First-principles data

When Sn2STe in Amm2 is calculated with B3PW91, the calculated band gap is 0.8 eV.
When γ-Ca2SiO4 in Pnma is calculated with WC, the calculated band gap is 4.3 eV.